Computed values

Compound & Space group & Functional & Result \\
\hline
TiNiP2 & Pnma & r2SCAN & CIE L* 75; a* (CIELAB colour) -1; CIE b* 4; C* 4 \\
Sr6In2P & P21/c & r2SCAN & D(E$_F$) 0.30 per eV per atom \\
tetragonal PtMnTi$_2$ & P4/mmm, tetragonal & PBEsol + SOC & ρ (I ∥ a) at room temperature 33 micro-ohm cm; resistivity ρ$_c$ at room temperature 48 micro-ohm cm \\
tetragonal In$_4$PdY$_5$ & P4/mmm, tetragonal & r2SCAN & mean atomic volume 25.5 Å3/atom \\
ScPO$_4$(110) [I4$_1$/amd] covered by TaC(100) [Fm-3m] & - & r²SCAN+rVV10 & shortest interfacial contact distance 2.21 Å; interfacial dipole -0.51 eV \\
B1 calcium monoselenide & - & rVV10 & mean atomic volume 26.4 Å3/atom \\
monoclinic GaIn$_3$Pt & C2/m, monoclinic & r2SCAN & CIE L* 88; a* (CIELAB colour) 0.00; CIE b* 0.00; C* 1 \\
Ti3Ni & Pm-3n & PET-OMat-S (machine-learned potential) & mean atomic volume 15.0 Å3/atom \\